Simulation summary

| crystal | symmetry | functional | lowest optical phonon frequency at Γ (imaginary shown as negative) [cm^-1] |
|---|---|---|---|
| MgPt2Si2 | C2/m | HSE12 | 104.5 |